Measurements on ZnS (F-43m) find an electron mobility of 165 cm²/(V s) (cubic, 300 K) and a hole mobility of 10 cm²/(V s) (β, zincblende). Within PBEsol on HSE06 bands with spin–orbit coupling, zinc-blende ZnS (space group F-43m, #216) is found to have a one-third of the trace of the electron mobility tensor at 300 K of 458.5 cm²/(V s) and a Tr(μ_h)/3 at T = 300 K of 47.53 cm²/(V s).